First-principles data

r²SCAN run on triclinic Ag3Zr2F14 (space group P-1) finished: ratio of bulk modulus to shear modulus = 1.84, speed of longitudinal sound waves = 3.74 km/s, transverse speed of sound = 2.10 km/s, average elastic wave velocity vm = 2.34 km/s, Debye temp. = 283 K, theoretical minimum κL = 0.73 W/(m K)
r²SCAN run on monoclinic Sr4Ir2Zn3 (space group C2/m) finished: reflectivity at 450 nm = 40 %, reflectivity at 550 nm = 45 %, reflectivity at 633 nm = 49 %, reflectivity at 650 nm = 49 %
r2SCAN+rVV10 run on Bi2InTe4 (space group R-3m) finished: ωp,mid/ωp,max (principal values) = 0.92, solar-weighted absorptance of a planar surface = 41 %, T_vis (daylight, 10 nm thick film) = 14 %, localized surface plasmon resonance quality factor −ε1/ε2 at 633 nm = 0.00, reflectance (633 nm) = 53 %, polarization contrast in reflectance at 633 nm = 8 points
r2SCAN + SOC run on monoclinic Ag2BiF6 (space group C2/m) finished: μ_orb of Ag (spins ∥ [0.61 0 1]) = 0.043 Bohr magnetons, μ_orb of Ag (spins ∥ [−0.56 0 1]) = 0.058 Bohr magnetons
r2SCAN+rVV10 run on monoclinic BaSrSn2Se4 (space group P2/m) finished: electron DOS effective mass = 0.30 m_e, conduction band effective density of states Nc at 300 K = 4.1e+18 cm^-3, energy separation to the next conduction band = 0.87 eV, hole effective mass = 0.50 m_e, hole DOS effective mass = 0.70 m_e, hole effective density of states (Nv) at 300 K = 1.5e+19 cm^-3
r2SCAN+U run on tetragonal LiMnInF6 (space group P42nm) finished: TCW = -0.26 K
r²SCAN run on hexagonal Ba4Zn3F14 (space group P-62m) finished: electric field gradient (EFG) Vzz at zinc nuclei = -3.64 ×10²¹ V/m², EFG asymmetry parameter η at the Zn site = 0.77, abs(CQ) for Zn = 10.7 MHz, highest Zn NQR frequency = 2.95 MHz
HSE06 run on cubic ordered Ta0.5Nb0.5V2 (space group F-43m) (remark: doubtful: it includes the strain energy of another functional's geometry) finished: formation energy = -0.1 eV per atom